{"formula": "BaSr₂Ag₃O₆", "sg": "C2/m", "xc": "r2SCAN", "DOS within ~0.4 eV of E_F [states/eV per atom]": 0.153}
{"formula": "Zr4CuGa", "sg": "P4/mcc", "xc": "r2SCAN", "remark": "doubtful: the average over energy may be far from the value at the Fermi level itself, and can even change the other way", "DOS within ~0.4 eV of E_F [states/eV per atom]": 1.148}
{"formula": "Ga₂Sn₄BiAs", "sg": "Aem2", "case": "+3.6% (001) biaxial strain", "xc": "PBEsol", "DOS within ~0.4 eV of E_F [states/eV per atom]": 0.201, "energy relative to the unstrained structure [meV atom⁻¹]": 13.38, "average in-plane normal stress (+ tensile, − compressive) [GPa]": 1.813}
{"formula": "Ti₂Si₃", "sg": "Fmmm", "case": "neutral Si monovacancy (VSi) (site 1 of 2), 30-atom supercell", "xc": "r2SCAN", "DOS within ~0.4 eV of E_F [states/eV per atom]": 0.477}
{"formula": "SnSi₇C₃Ge₅", "sg": "R3m", "case": "under +0.75% shear between [11̄00] and [112̄0]", "xc": "PBEsol", "DOS within ~0.4 eV of E_F [states/eV per atom]": 0.136, "energy relative to the unstrained structure [meV atom⁻¹]": 0.120, "shearing stress (τ) [GPa]": 0.317}
{"formula": "Ti5Mo2C7", "sg": "R-3m", "xc": "vdW-DF3-opt1", "DOS within ~0.4 eV of E_F [states/eV per atom]": 0.294}
{"formula": "tantalum disulfide", "sg": "R3̄m", "case": "substitutional W impurity at the Ta site (WTa), 1 in every 8 substituted", "xc": "r2SCAN+D3(BJ)", "DOS within ~0.4 eV of E_F [states/eV per atom]": 0.453}
{"formula": "Sr₄Zn₈SnGeSi₆", "sg": "I4̄2m", "xc": "MS-B86bl", "DOS within ~0.4 eV of E_F [states/eV per atom]": 0.180}
{"formula": "Pd₉CuBi₂", "sg": "P4/mmm", "case": "substitutional In impurity at the Pd site (InPd) (site 4 of 4), 1 in every 18 substituted", "xc": "HISS", "DOS within ~0.4 eV of E_F [states/eV per atom]": 0.230}
{"formula": "Ta2NbCo6Ga3", "sg": "Immm", "xc": "HSE06", "DOS within ~0.4 eV of E_F [states/eV per atom]": 0.273, "spin polarisation in the vicinity of the Fermi level [%]": -4.65, "largest atomic spin magnetic moment [Bohr magnetons]": 1.407, "ΔE_mix vs. Fm3̄m TaCo₂Ga and Fm3̄m NbCo₂Ga [meV atom⁻¹]": 0.783}
{"formula": "TaSn₂PtS₈", "sg": "P2/m", "xc": "SCAN+rVV10", "DOS within ~0.4 eV of E_F [states/eV per atom]": 0.235}
{"formula": "Al₄NP₂Sb", "sg": "Pm", "case": "Pm chemical order, 46% hetero-pairs", "xc": "TASK", "DOS within ~0.4 eV of E_F [states/eV per atom]": 0.104}
{"formula": "ordered Ta₀.₂₅Nb₀.₇₅S₂", "sg": "Imm2", "case": "external pressure of 3 GPa", "xc": "r2SCAN+D3(BJ)", "DOS within ~0.4 eV of E_F [states/eV per atom]": 0.644}
{"formula": "Pd3CuAgSb", "sg": "Pm", "xc": "HISS", "DOS within ~0.4 eV of E_F [states/eV per atom]": 0.262}
{"formula": "ordered HfS₁.₂Te₀.₈", "sg": "P3m1", "case": "+0.75% (0001) biaxial strain", "xc": "rev-vdW-DF2", "DOS within ~0.4 eV of E_F [states/eV per atom]": 0.269, "energy relative to the unstrained structure [meV atom⁻¹]": 0.735, "average in-plane normal stress (+ tensile, − compressive) [GPa]": 0.854}
{"formula": "TiCo2NiSi2", "sg": "Pmn21", "xc": "TM", "DOS within ~0.4 eV of E_F [states/eV per atom]": 0.755}